r2SCAN+U predicts that MnSc2O4 [Fd-3m] (at 300 kelvin) has a frequency ω at which the normalized cumulative κ_L reaches 50% of 71 1/cm and a frequency ω at which the normalized cumulative κ_L reaches 90% of 204 1/cm.